{"compound": "Ir2Cu3", "space_group": "R-3m", "method": "HSE06", "density of states within about 0.2 eV of the Fermi level [states/eV per atom]": 0.447}